{"compound": "tetragonal GaCu₂AuS₄", "space_group": "I-42m", "method": "MS-PBEl", "unit-cell volume [Å³]": 309.4, "number of formula units Z": 2}
{"compound": "orthorhombic NiCo₅Fe₆", "space_group": "Pmmm", "method": "EAM (force field)", "unit-cell volume (12 atoms) [Å³]": 136.8}
{"compound": "rhombohedral SnGeSeTe", "space_group": "R3m", "method": "DFT-PBEsol", "unit-cell volume (hexagonal axes) [Å³]": 314.6, "number of formula units Z": 3, "volume per atom [Å³]": 26.22}
{"compound": "orthorhombic La₂SiP₂S₂", "space_group": "Imma", "method": "DFT-r2SCAN", "unit-cell volume [Å³]": 719.6, "number of formula units Z": 4}
{"compound": "hexagonal Rh₃MgSiB", "space_group": "P-62m", "method": "DFT-r2SCAN", "unit-cell volume (Z = 3) [Å³]": 225.2}
{"compound": "tetragonal Ru₂YGeAs", "space_group": "I4mm", "method": "PET-OMAD-S (machine-learned potential)", "unit-cell volume [Å³]": 172.2, "number of atoms in the cell": 10, "volume per atom [Å³]": 17.22}
{"compound": "orthorhombic Ta₂S₅", "space_group": "Cmmm", "method": "DFT (LDA)", "unit-cell volume [Å³]": 321.8, "number of formula units Z": 2, "volume per atom [Å³]": 22.99}
{"compound": "rhombohedral AlGa₄P₃As₂", "space_group": "R3m", "method": "PET-MAD-S 1.6 (machine-learned potential)", "unit-cell volume (hexagonal axes) [Å³]": 638.9, "number of formula units Z": 3}